{"compound": "thallium scandium uranium selenide Tl2Sc2USe6", "space_group": "C2/m, #12", "method": "r2SCAN+rVV10", "electron DOS effective mass [m0]": 2.2, "electron effective density of states (Nc) at 300 K [cm⁻³]": 8.1e+19, "E(next same-spin CB) − E(lowest CB) [eV]": 0.23, "spin splitting between the conduction band edges [eV]": 0.67, "m_h* [m0]": 2.2, "hole DOS effective mass [m0]": 2.1}
{"compound": "ZrGe2O6", "space_group": "C2/c, #15", "method": "r2SCAN", "highest polar LO phonon frequency [cm^-1]": 990}
{"compound": "C8H8Cl2CoN4S2", "space_group": "C2/c, #15", "method": "HSE06", "computed smallest direct band-gap energy E_g,dir [eV]": 3.23}
{"compound": "Ag2NOF7", "space_group": "P21", "system": "(110) surface", "method": "r2SCAN+rVV10", "remark": "may be polar", "surface energy σ [J m-2]": 0.3}
{"compound": "barium europium iodide Ba3EuI8", "space_group": "I4/mmm, #139", "method": "r2SCAN+rVV10", "formation energy [eV atom⁻¹]": -2.0}
{"compound": "In4Ga2As3Sb3", "space_group": "P3m1, #156", "system": "Pb at the In position (Pb_In) (site 4 of 4), 1 of 12 replaced", "method": "vdW-DF-cx", "computed occupied-unoccupied gap [eV]": 0.000}
{"compound": "RbAuF6", "space_group": "R-3", "method": "BEEF-vdW", "formation energy [eV atom⁻¹]": -1.6}
{"compound": "C3H7N5O6", "space_group": "P-1", "method": "r2SCAN+rVV10", "electron DOS effective mass [m0]": 3.6, "electron effective density of states (Nc) at 300 K [cm⁻³]": 1.7e+20, "energy separation between the two lowest conduction bands [eV]": 0.06, "m_h* [m0]": 8.6, "hole DOS effective mass [m0]": 8.1, "effective valence band density of states (300 K) [cm⁻³]": 5.8e+20}
{"compound": "NaZnAsO4·2H2O", "space_group": "P-1, #2", "method": "r2SCAN", "electron effective mass [m0]": 0.48}
{"compound": "scandium hafnium indium carbide Sc2HfInC", "space_group": "P4/mmm, #123", "method": "r2SCAN", "modulus of rigidity [GPa]": 96.4, "modulus of elasticity in tension [GPa]": 228, "Poisson's ratio": 0.18, "density ρ [g cm⁻³]": 7.11, "bulk modulus under hydrostatic loading [GPa]": 119, "A_U": 0.07}
{"compound": "cerium neptunium nitride Ce2NpN4", "space_group": "Pbam, #55", "method": "HSE06", "computed E_g [eV]": 0.0}
{"compound": "B-Ta2O5", "system": "As at the Ta position (As_Ta), at the allowed chemical potentials that minimize its formation energy", "method": "r2SCAN with HSE06 band edges", "ΔH_f (E_F = E_VBM + E_g/2) [eV]": 1.69}